First-principles data

hambergite (Be2(BO3)(OH))
functional: PBE
cell volume V (Z = 8): 544.6 Å³

As1 Ba2 I1 Se2 Sr2 (P2/m, no. 10)
functional: HSE06
cell volume V (Z = 1): 289.3 Å³

Ga2 Mg1 Sr1 Zn1 (I-4m2, no. 119)
functional: vdW-DF3-opt1
volume of the conventional unit cell (Z = 2): 213.3 Å³

Mn2B (Fddd)
functional: PET-MAD-S 1.6 (machine-learned potential)
volume of the conventional unit cell: 414.4 Å³
number of formula units Z: 16

Ag3 Cu1 La2 (Fmmm, no. 69)
functional: r2SCAN
unit cell volume (Z = 8): 1146 Å³

Ga2 Ir1 Lu1 Ru1 (I-4m2, no. 119)
functional: PBEsol
unit-cell volume: 171.6 Å³
number of atoms in the cell: 10
volume per atom: 17.16 Å³

Ga4 Se7 Sn1 (Pc, no. 7)
functional: vdW-DF2
conventional cell volume (24 atoms): 727.7 Å³

As3 B14 P11 (P-4m2, no. 115)
functional: r2SCAN+rVV10
unit cell volume (28 atoms): 337.1 Å³

Al5 As5 Ga1 P1 (P3m1, no. 156)
functional: PBE
unit cell volume: 221.1 Å³
number of atoms in the cell: 12

Pb1 Sn3 Te4 (Cmmm, no. 65)
functional: r2SCAN
unit-cell volume: 528.1 Å³
number of formula units Z: 2

Au2 Cu1 (Pnma, no. 62)
functional: PBEsol
volume of the conventional unit cell: 182.6 Å³
number of atoms in the cell: 12
volume per atom: 15.22 Å³

Mo2 Ta1 (Fd-3m, no. 227)
functional: rMS-RPBEl
cell volume (Z = 8): 405.4 Å³
volume per atom: 16.89 Å³

Cd1 I1 Na1 Te1 (R3m, no. 160)
functional: PBEsol
conventional cell volume (hexagonal axes, Z = 3): 372.3 Å³
volume per atom: 31.02 Å³

Gd3GaC (Pm-3m)
functional: PBEsol
unit cell volume (Z = 1): 113.5 Å³

Ni2 Sn1 (Fd-3m, no. 227)
functional: SevenNet-0 (machine-learned potential)
cell volume (24 atoms): 337.5 Å³

AgCuPdSn (R3m)
functional: PBEsol
volume of the conventional unit cell (hexagonal axes): 382.4 Å³
number of formula units Z: 6
volume per atom: 15.93 Å³

Ba2SnTe3 (P-3m1)
functional: MACE-MPA-0 (machine-learned potential)
conventional cell volume: 243.0 Å³
number of formula units Z: 1

SrCaYAgSe4 (P2/m)
functional: PET-OMAD-S (machine-learned potential)
unit cell volume (Z = 1): 202.4 Å³

Hf3 O8 Zr1 (Immm, no. 71)
functional: SevenNet-0 (machine-learned potential)
cell volume: 308.9 Å³
number of formula units Z: 2

Cr1 Mn2 Pd1 (P4/mmm, no. 123)
functional: r2SCAN
volume of the unit cell (Z = 1): 57.92 Å³

Ge1 Mg3 O8 Zn3 (C2/m, no. 12)
functional: MACE-MPA-0 (machine-learned potential)
unit cell volume: 315.6 Å³
number of atoms in the cell: 30
volume per atom: 10.52 Å³

Ca2 Ge3 Zn1 (Fddd, no. 70)
functional: r2SCAN
unit-cell volume (96 atoms): 2120 Å³

Cd1 Cs1 Na1 S2 (I-4m2, no. 119)
functional: TPSS
unit cell volume (Z = 2): 289.6 Å³

N1 Ta1 Zr3 (Pm-3m, no. 221)
functional: SevenNet-0 (machine-learned potential)
unit cell volume: 93.80 Å³
number of formula units Z: 1

Ir1 Ta4 Zn3 (Pmmm, no. 47)
functional: PBEsol
volume of the unit cell (8 atoms): 124.1 Å³
volume per atom: 15.51 Å³

In2 N5 Sc3 (R-3m, no. 166)
functional: MACE-MPA-0 (machine-learned potential)
unit-cell volume (hexagonal axes): 361.5 Å³
number of formula units Z: 3
volume per atom: 12.05 Å³

Ga5As4Sb (R3m)
functional: GFN1-xTB (tight binding)
unit cell volume (hexagonal axes, 30 atoms): 752.2 Å³
volume per atom: 25.07 Å³

Ni2 Pt1 Rb2 S4 (Fmmm, no. 69)
functional: r2SCAN
unit cell volume (Z = 4): 835.6 Å³
volume per atom: 23.21 Å³

Al2 As3 Ga1 (P3m1, no. 156)
functional: PET-MAD-S 1.6 (machine-learned potential)
volume of the unit cell: 137.3 Å³
number of atoms in the cell: 6

Se5 Te3 V1 W3 (P3m1, no. 156)
functional: rVV10
unit-cell volume: 278.6 Å³
number of atoms in the cell: 12

manganese metal (R-3m, no. 166)
functional: HSE06
unit cell volume (hexagonal axes, 9 atoms): 92.09 Å³

In1 N2 Sc1 (P4/mmm, no. 123)
functional: PBEsol
volume of the unit cell: 48.40 Å³
number of formula units Z: 1